When Cd2SSe (Cm) is calculated with HSE06, the V/N is 27.2 Å^3/atom.
We ran r2SCAN on V4AlGa5 (P1) and found that its V/N is 14.3 Å^3/atom.